Simulation summary

- tetragonal SrLuCuFeO₅ (space group P4mm): r2SCAN+U largest atomic moment 3.72 μB, magnetisation 0.00 T, lead of parallel spins over the best other order -127 meV per magnetic atom